DFT results

At the r²SCAN level, BeGeN2 (Pna21) (at 300 kelvin) shows a frequency below which phonons contribute 50% of κ_L of 106 cm^-1 and a frequency below which phonons contribute 90% of κ_L of 189 cm^-1.
At the r²SCAN+U level, alpha-CaCr2O4 (at 600 kelvin) shows a frequency below which phonons contribute 50% of κ_L of 100 cm^-1 and a frequency below which phonons contribute 90% of κ_L of 260 cm^-1.